DFT results

[r2SCAN] Co3Rh4Cd in P4/mmm, No. 123: cell volume per atom = 13.9 Å^3/atom
[PBE] IrRhAl2 in P4/mmm, No. 123: cell volume per atom = 13.6 Å^3/atom
[r2SCAN] K2Mg2Si2O7 in P-31m, No. 162: cell volume per atom = 11.3 Å^3/atom
[r2SCAN] Zr2CoP in P2_1/m, No. 11: cell volume per atom = 16.7 Å^3/atom